Compound, Symmetry, Functional, Remark, Result
Hf-Fe-Be compound Hf2FeBe, Fm-3m, r²SCAN, -, total magnetic moment per formula unit 0.41 μB
YAG (Y3Al5O12), Ia-3d, GGA-PBEsol, -, magnetic moment per formula unit 0.00 μB
cobalt iron rhenium oxide CoFeReO6, P4_2nm, r2SCAN+U, -, magnetic moment per formula unit 0.00 μB
cesium copper thorium selenide CsCuThSe3, P2_1/m, r²SCAN, -, net moment 0.00 μB per formula unit
GdAlNb2O6, C2/m, r²SCAN, the magnetic order is undecided, net moment 7.0 μB per formula unit
molybdenum cobalt gallium sulfide Mo4CoGaS8, F-43m, GGA-PBEsol, another spin order may be lower, magnetic moment 1.83 μB/formula unit
MnB4, P21/c, revPBE, -, magnetic moment 0.00 μB per formula unit
manganese fluoride MnF3, C2/m, r2SCAN+U, -, magnetic moment per formula unit 4.0 μB
Na3BSe3, P2_1/c, HSE, -, total spin moment 0.00 μB per formula unit
Cr-Co compound Cr3Co5, Cmmm, GGA-PBEsol, -, net magnetic moment per formula unit 0.36 μB
HfTa3C4, P-3m1, r²SCAN, -, net moment per formula unit 0.00 μB
iron cobalt telluride Fe5CoTe6, R-3, PBEsol+SOC, another spin order may be lower, magnetic moment 12.91 μB/formula unit
vanadium selenide VSe2, R3m, HSE06+D3(BJ), other calculations of this phase find no net moment, total spin moment 1.09 μB/formula unit
Li2MgZrO4, I-4m2, r²SCAN, -, magnetic moment 0.00 μB per formula unit
CrCo2Al, Fm-3m, DFT-LDA, -, magnetic moment 2.99 μB/formula unit
Ti2VO5(OH), P2_1/c, r2SCAN+U, -, magnetic moment per formula unit 2.0 μB
Ca-Cu compound CaCu5, P6/mmm, GGA-PBEsol, -, magnetic moment 0.00 μB/formula unit
manganese cobalt silicide MnCoSi4, P4/mmm, rSCAN, other calculations of this phase find no net moment, total magnetic moment 0.71 μB per formula unit
Hf-Ru-Pb compound Hf6RuPb2, P-62m, r²SCAN, -, total magnetic moment per formula unit 0.00 μB
cadmium nickel chloride CdNiCl4, C2/m, DFT-LDA, other calculations of this phase find no net moment, total spin moment per formula unit 2.00 μB
Fe2Pt3Mn3, P4mm, GGA-PBEsol, doubtful; another spin order may be lower, total magnetic moment per formula unit 3.83 μB
Pd-Co compound PdCo, R-3m, DFT-LDA, not the ground state, magnetic moment 0.00 μB/formula unit
MnRhNiAl, Pmmm, PBEsol+SOC, another spin order may be lower, net magnetic moment 4.38 μB per formula unit
CrGaS2Br2, Pmm2, rev-vdW-DF2, another spin order may be lower, net magnetic moment 3.0 μB per formula unit
lithium chromium antimonide Li3CrSb2, I-42d, GGA-PBE, -, net moment 3.0 μB/formula unit
Bi2TcO5, C2/m, HSE, -, net magnetic moment per formula unit 0.00 μB
V2CAs MAX phase, -, GGA-PBE, -, net moment per formula unit 0.00 μB
SrFeOsO6, P312, r²SCAN, doubtful: the cell isn't fully relaxed, total spin moment 5.52 μB per formula unit
LuMgCd2, Fm-3m, r²SCAN, -, net magnetic moment 0.00 μB/formula unit
Cs2ZrB6O12, R-3, r2SCAN+rVV10, -, magnetic moment 0.00 μB per formula unit
calcium ytterbium magnesium silicide CaYb2Mg3Si3, Amm2, r²SCAN, -, magnetic moment 0.00 μB/formula unit
Y10Th5H4O20F6, C2/m, HSE, -, magnetic moment 0.00 μB/formula unit